First-principles data

[r²SCAN] TiIrP(001) surface (space group Pnma), terminated by Ti over P: WF = 4.2 eV
[r²SCAN] Cr3PdPt12 (space group P4/mmm): N(E_F) with SOC = 1.20 per eV per atom